{"compound": "tetragonal Y₂FePtC", "space_group": "P4/mmm, tetragonal", "method": "r2SCAN+SOC", "orbital moments (spins along c, Pt) [μB]": 0.049}
{"compound": "tetragonal SrPd₂Sn₂", "space_group": "I4/mmm, tetragonal", "method": "TM", "formation energy [eV per atom]": -0.70}
{"compound": "orthorhombic Mg₆ZnSn", "space_group": "Amm2, orthorhombic", "method": "DFT-r2SCAN", "permittivity at 633 nm (ε1)": -34, "permittivity at 633 nm (ε2)": 20}
{"compound": "monazite-type bismuth arsenate", "system": "point defect V_O, Wyckoff position 4e at (0.36, 0.6, 0.03)", "method": "r2SCAN with HSE06 band edges", "transition level above valence band (+2/0) [eV]": 2.21, "transition level below conduction band (+2/0) [eV]": 2.61, "transition level above valence band (0/-2) [eV]": 3.35, "transition level below conduction band (0/-2) [eV]": 1.47}
{"compound": "triclinic CaZrGeO₅", "space_group": "P-1, triclinic", "method": "Boltzmann equation in r2SCAN", "share of the lattice thermal conductivity that is tunnelling between modes at 300 K by the Boltzmann equation in r2SCAN [%]": 20.18, "ratio of the best direction's lattice thermal conductivity to the worst's at 300 K by the Boltzmann equation in r2SCAN": 1.34, "lattice thermal conductivity in its worst direction at 300 K by the Boltzmann equation in r2SCAN [W/(m K)]": 2.36, "mean width of the phonons, as a share of their frequency, at 300 K by the Boltzmann equation in r2SCAN [%]": 3.55, "mean lattice thermal conductivity at 300 K by the Boltzmann equation in r2SCAN [W/(m K)]": 2.82, "mean lattice thermal conductivity in r2SCAN at 300 K in grains of 20 nm [W/(m K)]": 1.95}
{"compound": "Pt9Ag3B5", "space_group": "P-62m", "method": "DFT-r2SCAN", "unscreened plasma energy of free electrons [eV]": 3.63, "least unscreened plasma energy over polarisations [eV]": 2.38, "lowest plasmon [eV]": 20.21, "plasmonic quality −ε1/ε2 at 633 nm": 0.02, "sunlight absorbed by an opaque piece [%]": 41, "daylight through a 10 nm film [%]": 22}
{"compound": "tetragonal BePbN₂", "space_group": "I-42d, tetragonal", "method": "DFT-PBEsol", "shear modulus (Hill average) [GPa]": 81.11, "Young's modulus (Hill average) [GPa]": 204.8, "elastic constant C11 [GPa]": 216.2, "elastic constant C12 [GPa]": 114.7, "elastic constant C13 [GPa]": 106.3}
{"compound": "GdY3O6", "space_group": "C2", "system": "at 600 K", "method": "DFT-r2SCAN", "cubic forces at classical thermal displacements percent of harmonic": 20, "four phonon percent of heat carrying phonons scattering": 4, "tunnelling percent of conductivity": 16}
{"compound": "Sr2In6Ge", "space_group": "P-3m1", "method": "MACE-MPA-0 (machine-learned potential)", "formation energy [eV per atom]": -0.28}
{"compound": "tetragonal Cs₂CeI₂Br₄", "space_group": "I4/mmm, tetragonal", "method": "r2SCAN+rVV10", "energy above hull [meV/atom]": 16, "cohesive energy [eV/atom]": 3.49, "density [g/cm³]": 4.51, "formation energy with spin-orbit coupling [eV/atom]": -1.848}
{"compound": "Li3BS3", "space_group": "Pnma", "system": "holes", "method": "r2SCAN+SOC", "highest power factor over relaxation time (300 K) [×10¹⁰ W/(m K² s)]": 16, "highest power factor over relaxation time (600 K) [×10¹⁰ W/(m K² s)]": 28, "highest power factor over relaxation time (900 K) [×10¹⁰ W/(m K² s)]": 31}
{"compound": "monoclinic PtSe₄", "space_group": "P2₁/c, monoclinic", "method": "r2SCAN+rVV10", "states at Fermi level with spin-orbit coupling [per eV per atom]": 0.21}
{"compound": "tetragonal RhPt₁₂Zn₃", "space_group": "P4/mmm, tetragonal", "method": "DFT-r2SCAN", "mean Bader basin volume (Rh) [Å³]": 13.3, "mean Bader basin volume (Pt) [Å³]": 16.2, "mean Bader basin volume (Zn) [Å³]": 9.7}
{"compound": "cubic Ta₆PtSn", "space_group": "Pm-3, cubic", "method": "DFT-PBEsol", "remark": "doubtful: the average over energy may be far from the value at the Fermi level itself, and can even change the other way", "density of states within about 0.2 eV of the Fermi level [states/eV per atom]": 1.377}
{"compound": "3R-LaCuO₂", "method": "DFT-r2SCAN", "bulk over shear modulus": 3.96, "longitudinal sound speed [km/s]": 5.18, "transverse sound speed [km/s]": 2.25, "mean sound speed [km/s]": 2.54, "Debye temperature [K]": 288, "minimum lattice thermal conductivity [W/(m K)]": 0.78}
{"compound": "Ni9In2Sb", "space_group": "P4/mmm", "method": "DFT-r2SCAN", "shear modulus [GPa]": 84.5, "Young's modulus [GPa]": 219, "Poisson ratio": 0.30, "density [g/cm³]": 9.67, "hydrostatic bulk modulus [GPa]": 178, "universal anisotropy index": 0.36}
{"compound": "Ni2Bi3", "space_group": "R-3c", "method": "DFT-r2SCAN", "interband ε2 (0.5 eV)": 126, "interband ε2 (0.75 eV)": 101, "interband ε2 (1 eV)": 66, "interband ε2 (1.25 eV)": 43, "interband ε2 (1.5 eV)": 26, "interband ε2 (2 eV)": 22}
{"compound": "orthorhombic Y₅HfIr₆", "space_group": "Cmmm, orthorhombic", "method": "DFT-r2SCAN", "resistivity times mean free path along worst axis [×10⁻¹⁶ Ω m²]": 27.4}
{"compound": "orthorhombic InSbS₃", "space_group": "Pnma, orthorhombic", "system": "carriers: electrons", "method": "DFT-HSE06", "electron mass in HSE06, in the lightest direction [mₑ]": 0.21, "electron mass in HSE06, in the heaviest direction [mₑ]": 1.87, "assured density-of-states mass of the electrons in HSE06 [mₑ]": 0.96, "complexity factor of the electrons in HSE06": 2.9, "assured complexity factor of the electrons in HSE06": 2.9, "least vertical distance from the electrons' band to the next, near its edge, in HSE06 [eV]": 0.25}
{"compound": "monoclinic Sn₃Se₂Te", "space_group": "C2/c, monoclinic", "system": "with the lattice vectors of Pb₃Se₂Te", "method": "TASK", "theoretical band gap [eV]": 0.56}
{"compound": "C13H14Cl2N2Zn", "space_group": "P21/m", "system": "(10-1) surface, ending in 2 H over 2 H (out of C3H4Cl), Cl, 2 C, C3H2Cl (out of C3H4Cl), ZnC2H2, C2H, H, 2 C and C2N2H4, from the bulk band edges", "method": "r2SCAN+rVV10", "surface ionization energy [eV]": 7.14}
{"compound": "β-thallium tellurite", "system": "point defect Oᵢ, in the growth environment that most promotes this defect", "method": "r2SCAN+rVV10 with HSE06 band edges", "remark": "further charges may be stable", "formation energy with Fermi level at valence band top (charge +2) [eV]": 0.07, "formation energy with Fermi level at valence band top (charge 0) [eV]": 1.62, "formation energy with Fermi level at valence band top (charge -1) [eV]": 2.66, "formation energy with Fermi level at valence band top (charge -2) [eV]": 4.38}
{"compound": "tetragonal magnesium cyanamide", "space_group": "I-42d, tetragonal", "method": "r2SCAN shifted to the HSE06 gap", "refractive index at 589 nm (across c)": 1.58, "refractive index at 589 nm (along c)": 2.03}
{"compound": "rhombohedral Ta₃V₈Al", "space_group": "R3m, rhombohedral", "method": "DFT-r2SCAN", "states at Fermi level with spin-orbit coupling [per eV per atom]": 1.04, "cohesive energy with spin-orbit coupling [eV/atom]": 5.35}